With revTPSS, we obtain for hexagonal Sc-Au-Al compound ScAu₂Al [P6₃/mmc] a net magnetic moment of 0.00 μB per formula unit.
With PBE+U, we obtain for orthorhombic hafnium tungsten titanium oxide HfWTiO₆ [Imm2] (remark: doubtful: the run may have ended in a false, metastable or unconverged electronic or spin state) a total magnetic moment per formula unit of 0.39 μB.
With DFT (r2SCAN), we obtain for monoclinic lithium nickel chromium nitride Li₄NiCrN₄ [P2/c] a net magnetic moment of 0.00 μB per formula unit.
Calculations on Ba2LaRuO6 [P-1] with EV93 (remark: another spin order may be lower) yield a magnetic moment per formula unit of 3.0 μB.
Calculations on YMgAuO3 [Cm] with DFT (r2SCAN) yield a magnetic moment of 0.00 μB/formula unit.
With DFT (r2SCAN), we obtain for cubic lithium zinc chloride (Li₂ZnCl₄) [Fd3̄m] a net moment of 0.00 μB/formula unit.
With DFT (r2SCAN), we obtain for cubic manganese cobalt nickel germanide MnCoNiGe [F4̄3m] a net magnetic moment of 5.97 μB per formula unit.
Calculations on Sc2RhIn [Fm-3m] with DFT (r2SCAN) yield a total magnetic moment of 0.00 μB/formula unit.
Calculations on orthorhombic PbFeO₄B [Pnma] with DFT (PBEsol) (remark: in its own antiferromagnetic order) yield a net magnetic moment per formula unit of 0.00 μB.
With DFT (r2SCAN), we obtain for CoNi5O8 [F-43m] (remark: doubtful: the cells may be in different spin or electronic states, so their differences needn't come from the stated change; another spin order may be lower) a total magnetic moment per formula unit of 10.46 μB.
With r2SCAN+U, we obtain for tetragonal lithium iron dioxide (LiFeO₂) [P4₁2₁2] a net magnetic moment of 0.00 μB/formula unit.
Calculations on orthorhombic yttrium nickel boride YNiB₄ [Cmmm] with DFT (r2SCAN) yield a net moment of 0.00 μB per formula unit.
Calculations on orthorhombic Ca-In compound Ca₂In [Pnma] with r2SCAN+rVV10 yield a net moment of 0.00 μB per formula unit.
With PBEsol+SOC, we obtain for tetragonal samarium oxide bromide (SmOBr) [P4/nmm] (remark: other calculations of this phase find no net moment) a net moment of 4.96 μB/formula unit.
Calculations on Ba5H2O2I4 [P-4] with r2SCAN+rVV10 yield a net magnetic moment of 0.00 μB per formula unit.
With hybrid DFT (HSE06), we obtain for orthorhombic lanthanum bismuth oxide La₃BiO₇ [Cmcm] a magnetic moment per formula unit of 0.00 μB.
With PBE+U, we obtain for orthorhombic Eu-Au-Al compound EuAu₂Al₁₀ [Cmcm] (remark: another spin order may be lower) a magnetic moment of 7.14 μB per formula unit.
With DFT (PBEsol), we obtain for B2 AlSc [Pm3̄m] a magnetic moment per formula unit of 0.00 μB.
With DFT (r2SCAN), we obtain for tetragonal Hf₂GeSiO₈ [I4̄m2] a net magnetic moment per formula unit of 0.00 μB.
Calculations on monoclinic yttrium boride Y₄B [P2/m] with DFT (r2SCAN) (remark: the magnetic order is undecided) yield a net magnetic moment per formula unit of 0.00 μB.
With DFT (r2SCAN), we obtain for orthorhombic V-Cr-Co-Ir compound VCrCoIr [Pmmm] a total magnetic moment of 0.00 μB/formula unit.
Calculations on tetragonal potassium praseodymium molybdenum oxide KPrMo₂O₈ [I4̄] with DFT (r2SCAN) (remark: 4f moments left out) yield a total spin moment of 0.00 μB per formula unit.
Calculations on orthorhombic Sr-Ga-Sn compound Sr₂GaSn [Amm2] with r2SCAN+rVV10 yield a total spin moment of 0.00 μB/formula unit.
Calculations on monoclinic AlSbI₆ [C2/m] with r2SCAN+D4 yield a magnetic moment per formula unit of 0.00 μB.